First-principles data

| Crystal | Symmetry | Functional | Result |
|---|---|---|---|
| F6 Ni1 Pd1 Rb2 | I4/mmm, No. 139 | r2SCAN+U | net magnetic moment μ 0.00 Bohr magnetons per atom |
| Ga2 Na1 Pt4 | P4₂/mnm, No. 136 | DFT-r2SCAN | ρ_calc 13.15 g/cm3; cohesive energy per atom 4.79 eV/atom; DOS at E_F 0.28 per eV per atom |